{"formula": "La₃InO₆", "sg": "Cmc2₁", "xc": "DFT-r2SCAN", "elastic constant C11 [GPa]": 186, "elastic constant C12 [GPa]": 74.8, "elastic constant C13 [GPa]": 84.2, "elastic constant C22 [GPa]": 188, "elastic constant C23 [GPa]": 79.2, "elastic constant C33 [GPa]": 233}
{"formula": "BaGe6N8", "sg": "Imm2", "xc": "DFT-r2SCAN", "frequency ω of the strongest infrared-active mode [cm^-1]": 716, "IIR of the strongest band [km/mol]": 3632, "total intensity of the IR-active modes [km/mol]": 15124, "largest ωLO among the polar modes [cm^-1]": 933}